Calculated properties

Crystal, Symmetry, Functional, Result
Sr5Fe2WO10, I4/mmm, PBE+U, volume of the conventional unit cell (Z = 2) 529.9 Å³; volume per atom 14.72 Å³
SrAuSi3, I4mm, BEEF-vdW, volume of the conventional unit cell (Z = 2) 198.3 Å³
VAsO5, P4/nmm, r²SCAN+D3(BJ), volume of the conventional unit cell (Z = 2) 172.8 Å³
ZrTaN2, C2/m, PET-MAD-S 1.6 (machine-learned potential), volume of the conventional unit cell (16 atoms) 180.0 Å³
Sr7V2O10, I4/mmm, r²SCAN+U, volume of the conventional unit cell (38 atoms) 590.1 Å³
FeP2O7, P-1, r²SCAN+U, volume of the conventional unit cell (Z = 2) 258.0 Å³; volume per atom 12.90 Å³
NbVB4, Immm, r²SCAN, volume of the conventional unit cell (Z = 2) 103.4 Å³
SrMgTi2N4, P4mm, PET-OMat-S (machine-learned potential), volume of the conventional unit cell 109.8 Å³; number of formula units Z 1
ScSe2, C2/m, r²SCAN, volume of the conventional unit cell (12 atoms) 277.9 Å³; volume per atom 23.16 Å³
Gd3NiPdAgIn3, P-6, r²SCAN, volume of the conventional unit cell 198.5 Å³; number of formula units Z 1
HAlO2, R3m, SCAN+rVV10, volume of the conventional unit cell (hexagonal axes) 92.78 Å³; number of formula units Z 3; volume per atom 7.732 Å³
K3MgH5, I4/mcm, r²SCAN, volume of the conventional unit cell (36 atoms) 668.5 Å³
β-K2CrO4, -, optB88-vdW, volume of the conventional unit cell 460.9 Å³; number of formula units Z 4; volume per atom 16.46 Å³
CuTe2I, P21/c, r²SCAN+D3, volume of the conventional unit cell (Z = 4) 502.9 Å³
Sr2W2N5, C2/m, r²SCAN, volume of the conventional unit cell 280.1 Å³; number of formula units Z 2
Ta2Mo2GeSi7, P4mm, rev-vdW-DF2, volume of the conventional unit cell 173.3 Å³; number of atoms in the cell 12; volume per atom 14.44 Å³
Zr2GaN, P63/mmc, r²SCAN, volume of the conventional unit cell 128.9 Å³; number of formula units Z 2
CaCoNiAs2, I-4m2, GGA-PBEsol, volume of the conventional unit cell (Z = 2) 159.3 Å³
CaSe2, C2/c, HSE, volume of the conventional unit cell (12 atoms) 312.9 Å³
BaYIn2, P4/mmm, r²SCAN, volume of the conventional unit cell (4 atoms) 128.0 Å³; volume per atom 32.00 Å³
TaVSn2, Imm2, r²SCAN+D3(BJ), volume of the conventional unit cell 509.2 Å³; number of atoms in the cell 24; volume per atom 21.22 Å³
Y2Ni3SbCl, R3m, GGA-PBEsol, volume of the conventional unit cell (hexagonal axes) 377.4 Å³; number of formula units Z 3
GeSiO4, C2, r²SCAN, volume of the conventional unit cell 471.2 Å³; number of atoms in the cell 36
YBi2O4Cl, P4/mmm, GGA-PBEsol, volume of the conventional unit cell 130.5 Å³; number of formula units Z 1